Simulation summary

- double perovskite Sr2SmSbO6: DFT-r2SCAN rms displacement of Sb along the a axis at 298 K 0.054 Å, root-mean-square displacement of antimony atoms along b at 298 K 0.053 Å, r.m.s. amplitude of thermal vibration of Sb along the c-axis at T = 298 K 0.053 Å, rms displacement of O along the a axis at 298 K 0.090 Å, root-mean-square displacement of oxygen atoms along b at 298 K 0.092 Å, r.m.s. amplitude of thermal vibration of O along the c-axis at T = 298 K 0.092 Å
- CdBeS2 in No. 33: DFT-r2SCAN rms displacement of Cd along the a axis at 298 K 0.111 Å, root-mean-square displacement of cadmium atoms along b at 298 K 0.106 Å, r.m.s. amplitude of thermal vibration of Cd along the c-axis at T = 298 K 0.108 Å, rms displacement of Be along the a axis at 298 K 0.098 Å, root-mean-square displacement of beryllium atoms along b at 298 K 0.097 Å, r.m.s. amplitude of thermal vibration of Be along the c-axis at T = 298 K 0.097 Å
- Rb6Si2O7 in No. 14: DFT-r2SCAN rms displacement of O along the a axis at 298 K 0.134 Å, root-mean-square displacement of oxygen atoms along b at 298 K 0.120 Å, r.m.s. amplitude of thermal vibration of O along the c-axis at T = 298 K 0.137 Å
- CaTe3O8 in No. 15: DFT-r2SCAN rms displacement of Ca along the a axis at 298 K 0.084 Å, root-mean-square displacement of calcium atoms along b at 298 K 0.083 Å, r.m.s. amplitude of thermal vibration of Ca along the c-axis at T = 298 K 0.091 Å, rms displacement of Te along the a axis at 298 K 0.075 Å, root-mean-square displacement of tellurium atoms along b at 298 K 0.072 Å, r.m.s. amplitude of thermal vibration of Te along the c-axis at T = 298 K 0.067 Å
- Sr2AgCuO4 in No. 123: DFT-r2SCAN r.m.s. amplitude of thermal vibration of O along the c-axis at T = 298 K 0.108 Å, 298 K rms displacement ⟨u_⊥c²⟩^(1/2) of oxygen atoms 0.082 Å
- KCr3Se3 in No. 176: DFT-r2SCAN r.m.s. amplitude of thermal vibration of K along the c-axis at T = 298 K 0.178 Å, 298 K rms displacement ⟨u_⊥c²⟩^(1/2) of potassium atoms 0.154 Å, r.m.s. amplitude of thermal vibration of Cr along the c-axis at T = 298 K 0.091 Å, 298 K rms displacement ⟨u_⊥c²⟩^(1/2) of chromium atoms 0.112 Å, r.m.s. amplitude of thermal vibration of Se along the c-axis at T = 298 K 0.097 Å, 298 K rms displacement ⟨u_⊥c²⟩^(1/2) of selenium atoms 0.115 Å
- lithium diarsenate in No. 2: DFT-r2SCAN rms displacement of Li along the a axis at 298 K 0.109 Å, root-mean-square displacement of lithium atoms along b at 298 K 0.121 Å, r.m.s. amplitude of thermal vibration of Li along the c-axis at T = 298 K 0.116 Å, rms displacement of As along the a axis at 298 K 0.081 Å, root-mean-square displacement of arsenic atoms along b at 298 K 0.080 Å, r.m.s. amplitude of thermal vibration of As along the c-axis at T = 298 K 0.081 Å
- SrAgTeF in No. 129: DFT-r2SCAN r.m.s. amplitude of thermal vibration of F along the c-axis at T = 298 K 0.116 Å, 298 K rms displacement ⟨u_⊥c²⟩^(1/2) of fluorine atoms 0.110 Å
- CaAgTeF in No. 129: DFT-r2SCAN r.m.s. amplitude of thermal vibration of Ag along the c-axis at T = 298 K 0.142 Å, 298 K rms displacement ⟨u_⊥c²⟩^(1/2) of silver atoms 0.136 Å, r.m.s. amplitude of thermal vibration of Ca along the c-axis at T = 298 K 0.119 Å, 298 K rms displacement ⟨u_⊥c²⟩^(1/2) of calcium atoms 0.103 Å, r.m.s. amplitude of thermal vibration of Te along the c-axis at T = 298 K 0.100 Å, 298 K rms displacement ⟨u_⊥c²⟩^(1/2) of tellurium atoms 0.104 Å
- cobalt pyroborate in No. 2: r²SCAN+U rms displacement of Co along the a axis at 298 K 0.077 Å, root-mean-square displacement of cobalt atoms along b at 298 K 0.075 Å, r.m.s. amplitude of thermal vibration of Co along the c-axis at T = 298 K 0.075 Å, rms displacement of B along the a axis at 298 K 0.081 Å, root-mean-square displacement of boron atoms along b at 298 K 0.071 Å, r.m.s. amplitude of thermal vibration of B along the c-axis at T = 298 K 0.073 Å
- SrCF in No. 12: DFT-r2SCAN rms displacement of F along the a axis at 298 K 0.114 Å, root-mean-square displacement of fluorine atoms along b at 298 K 0.113 Å, r.m.s. amplitude of thermal vibration of F along the c-axis at T = 298 K 0.111 Å
- Ba4PtTi2O10 in No. 64: DFT-r2SCAN rms displacement of Ba along the a axis at 298 K 0.083 Å, root-mean-square displacement of barium atoms along b at 298 K 0.080 Å, r.m.s. amplitude of thermal vibration of Ba along the c-axis at T = 298 K 0.103 Å, rms displacement of Pt along the a axis at 298 K 0.061 Å, root-mean-square displacement of platinum atoms along b at 298 K 0.068 Å, r.m.s. amplitude of thermal vibration of Pt along the c-axis at T = 298 K 0.060 Å